First-principles data

Compound  Space group  Case  Method  Remark  Surface energy [J/m2]
Hf3Ge(211) surface  P42/n, No. 86  -  DFT-r2SCAN  -  2.06
Zr3AsTe3  P63/m  (11-20) surface  DFT-PBEsol  -  0.90
NaGaMo3O8(0001) surface  P63mc, No. 186  -  r2SCAN+U  may be polar  0.84
LaAg8Al4  I4/mmm  (301) surface  DFT-r2SCAN  -  1.17
LaRh2CoGa4  R-3m  (11-20) surface, 8.3 Å film  SevenNet-0 (machine-learned potential)  -  1.21
Zr3PS4(100) surface  C2/m, No. 12  -  DFT-r2SCAN  -  0.30
K2Na3SiP3(100) surface  Pnma, No. 62  K termination above Na  r2SCAN+rVV10  -  0.43
BaWS4(011) surface  P21/c, No. 14  S termination above S, Ba, W and S  r2SCAN+rVV10  -  0.26
In5Bi2Te  I4/mcm  (114) surface  r2SCAN+rVV10  -  0.44
NbFeIrAl(110) surface  F-43m, No. 216  4.3 Å thick layer  DFT-HSE06  doubtful: it includes the strain energy of another functional's geometry  1.89
magnesium nitride(10-10) surface  P63/mmc, No. 194  12.0 Å thick layer  DFT (LDA)  doubtful: it includes the strain energy of another functional's geometry  1.50
Pd2BiSb(11-22) surface  P-6m2, No. 187  -  r2SCAN+rVV10  -  0.96
Sc2GeN(10-11) surface  P63/mmc, No. 194  -  DFT-PBEsol  -  1.59
Sn5Te6(131) surface  C2/m, No. 12  -  DFT-r2SCAN  -  0.18
cubic antiperovskite potassium auride oxide(110) surface  -  a half-occupied layer of K termination above KAuO  r2SCAN+rVV10  The ionisation energy lies outside the usual range, so it may be wrong  0.39
CuAl(100) surface  C2/m, No. 12  Al termination above Cu  DFT-r2SCAN  -  0.89
TaCoCuAl(110) surface  F-43m, No. 216  8.4 Å thick layer  DFT-r2SCAN  -  2.30
ThMn4Al8  I4/mmm  (101) surface  DFT-r2SCAN  -  1.62
Sc3Se  Pnma  (010) surface  DFT-r2SCAN  -  1.12
Mg3Sc4O9  C2/m  (311) surface  DFT-PBEsol  -  1.32
Sc5Hf2Ta3Os10(11-23) surface  R-3m, No. 166  -  DFT-r2SCAN  -  2.98
PtPb  P63/mmc  (20-21) surface  DFT-r2SCAN  -  0.85
diphosphorus tetrachloride(110) surface  P21/c, No. 14  -  r2SCAN+rVV10  -  0.13
MnCH3PO3·H2O(010) surface  Pmn21, No. 31  -  r2SCAN+U+rVV10  -  0.08